Pd2TiZn in #139 by PBEsol+DMFT → Sommerfeld constant 5.440 mJ/(mol K²)
Al2CoCrPt2Ti2 in #47, +1.5% uniaxial strain along [100], other dimensions held by PBEsol+DMFT → Sommerfeld constant 15.112 mJ/(mol K²)